First-principles data

formula; space group; system; functional; remark; γ_surf [J/m²]
Nd7S6Cl9; P2/c; (100) surface, ending in half a plane of Cl over Cl and Nd; r2SCAN+rVV10; -; 0.51
Ca2Sb2O7(001) surface; Imma; -; r2SCAN+rVV10; -; 1.87
TaNbCo6(111) surface; Fm-3m; -; DFT (r2SCAN); -; 2.53
Na2H2P2O7·6H2O; C2/c; (11-1) surface; r2SCAN+rVV10; -; 0.36
NdNi2As2(103) surface; I4/mmm; top layer Ni, then As; DFT (r2SCAN); -; 0.72
Ni4B3(110) surface; C2/c; non-spin-polarized; DFT (r2SCAN); -; 2.21
NaLaTiO4(100) surface; P4/nmm; d_slab = 9.4 Å; mBEEF; doubtful: it includes the strain energy of another functional's geometry; 0.84
Sc4IrNi2; R-3m; (0001) surface, 7.2 Å film; SevenNet-l3i5 (machine-learned potential); -; 0.65
Hf4TiC5(100) surface; I4/m; top layer half a plane of TiC, then HfC; DFT (r2SCAN); -; 2.53
Li2InBi; Fm-3m; (331) surface; r2SCAN+rVV10; perhaps lowered by a distortion; 0.52
LiRaAgAs2(100) surface; I-4m2; d_slab = 9.2 Å; DFT (PBEsol); -; 0.78
Zr3CuN(010) surface; Cmcm; -; DFT (r2SCAN); -; 2.04
LiAgF4; C2/c; (010) surface; DFT (r2SCAN); -; 0.23
α-MnAs; P63/mmc; (10-10) surface, ending in As over 2 Mn; DFT (r2SCAN); -; 0.88
SrMgSn(001) surface; Pnma; d_slab = 17.5 Å; PBEsol+D3(BJ); doubtful: it includes the strain energy of another functional's geometry; 1.14
BeCu2I4(101) surface; I-42m; d_slab = 10.5 Å; hybrid DFT (HSE06); -; 0.07